Simulation summary

PBEsol gives AlNbO<sub>4</sub> (space group P2/c) a cell volume (12 atoms) of 120.2 Å³.
rVV10 predicts that Si<sub>2</sub>H<sub>2</sub>Cl<sub>4</sub> (space group P2<sub>1</sub>/c) has a cell volume of 356.8 Å³ and a number of formula units Z of 2.
HSE06 gives Mg2Zn3S2Se3 (space group Imm2) a cell volume of 459.9 Å³ and a number of atoms in the cell of 20.
r2SCAN+rVV10 gives InCl3 (space group C2/m) a cell volume (Z = 4) of 420.8 Å³ and a volume per atom of 26.30 Å³.